Simulation summary

According to HSE06, TlCrBr3 (Pm-3m) has a computed gap of one spin of 4.45 eV. According to HSE06, Ag$_{2}$FeTeO$_{6}$ (P2$_{1}$/c) has a computed gap of one spin of 2.60 eV. According to HSE06, Cs2CrI4 (I4/mmm) has a computed gap of one spin of 4.35 eV. According to HSE06, rhombohedral CeAg3Cl8 (R-3m) has a computed gap of one spin of 1.92 eV. According to HSE06, SrAcNiO$_{4}$ (I4mm) has a computed gap of one spin of 3.55 eV. According to HSE06, BaMn2CmO6 (P4/mmm) has a computed gap of one spin of 3.55 eV. According to HSE06, Mn$_{6}$VO$_{12}$ (R$\bar{3}$) has a computed gap of one spin of 3.68 eV. According to HSE06, RbBaFe$_{2}$Cl$_{8}$ (C2/m) has a computed gap of one spin of 5.88 eV. At the HSE06 level, Sr$_{5}$Ca$_{3}$MnFe$_{7}$O$_{24}$ (Cm) shows a computed gap of one spin of 1.89 eV. At the HSE06 level, monoclinic Sr2YMn2O7 (P2_1/m) shows a computed gap of one spin of 4.29 eV. According to HSE06, Cr$_{4}$(P$_{4}$O$_{13}$)(PO$_{4}$)(P$_{2}$O$_{7}$) (P$\bar{1}$) has a computed gap of one spin of 5.40 eV. At the HSE06 level, Sr3Mn2ScO9 (P-3m1) shows a computed gap of one spin of 3.18 eV. At the HSE06 level, K$_{8}$Rh$_{3}$O$_{8}$ (C2/m) shows a computed gap of one spin of 1.85 eV. According to HSE06, AgMn$_{3}$(BO$_{3}$)$_{4}$ (R32) has a computed gap of one spin of 3.63 eV. According to HSE06, Ni$_{2}$InSnO$_{6}$ (R3) has a computed gap of one spin of 4.00 eV. At the HSE06 level, Sr$_{2}$CoScAsO$_{3}$ (P4/nmm) shows a computed gap of one spin of 1.11 eV.